Compound & Theory & Shortest Lu–neighbor distance in the first coordination shell [Å] & Longest Lu bond length in the first coordination shell [Å] \\
\hline
M-fergusonite LuNbO4 & PBEsol & 2.260 & 2.364 \\